Calculated properties

compound; space group; system; theory; remark; binding energy of a single interstitial Ag atom [eV]
rhombohedral TlMo(PO4)3; R-3; Ag_{i} defect; DFT-r2SCAN; may include the filling of a band; 0.20